When HgPSe2S (P-1) is calculated with r2SCAN+rVV10, the theoretical direct band gap with SOC is 2.00 eV.
When amorphous 73.6SnO2-22.8MgO-3.6Ga2O3 (mol%) is calculated with r2SCAN+rVV10 (remark: a learned potential made the glass), the density d is 6.02 g/cm3.
When La2RuPd3Ge4 (P-4m2) is calculated with DFT (r2SCAN), the volume per atom is 19.2 A^3/atom.
When the 193Ir Mössbauer resonance in Ba3IrIn (P21/c) is calculated with DFT (r2SCAN), the Ir IS vs. Ir metal is 1.90 mm/s.
We ran LAK on Ru2InSn (P4/mmm) (remark: doubtful) and found that its average electron speed at the Fermi level is 6.996 10⁵ m/s.
We ran DFT (r2SCAN) on BaZn2Al2 (I4/mmm) and found that its bare Drude plasma energy is 5.42 eV, its energy of the lowest-lying plasmon is 11.23 eV, its negative of the ratio of the real to the imaginary part of the permittivity at 633 nm is 0.12, its solar absorptivity of the opaque material is 39 %, its daylight transmittance of a 10 nm film is 25 % and its width of the hyperbolic frequency range is 0.00 eV.
We ran HSE06 with spin–orbit coupling on conduction electrons in Zr3Al4C6 (R-3m) and found that its thermoelectric power at 900 K and a carrier density of 1e+18 cm⁻³ is -1 μV/K, its thermoelectric power at 900 K and a carrier density of 1e+19 cm⁻³ is -1 μV/K and its thermoelectric power at 900 K and a carrier density of 1e+21 cm⁻³ is -4 μV/K.
We ran DFT (r2SCAN) on IrIn3 (Pnma) (remark: without LO-TO splitting) and found that its maximum zone-center phonon frequency (no LO-TO splitting) is 200 cm^-1.